At the r²SCAN level, Ca6PS4 (Cmcm) shows a shear modulus of 34.7 GPa, a Young's modulus E of 85.3 GPa, a Poisson's ratio of 0.23, a mass density of 2.47 g/cm3, a bulk modulus (K) of 52.4 GPa and a universal anisotropy index (5G_V/GR + KV/KR − 6) of 0.19.
According to r²SCAN, V2Cu3Ga8 (I-43d) has a shear modulus of 65.8 GPa, a Young's modulus E of 165 GPa, a Poisson's ratio of 0.25, a mass density of 7.06 g/cm3, a bulk modulus (K) of 110 GPa and a universal anisotropy index (5G_V/GR + KV/KR − 6) of 0.37.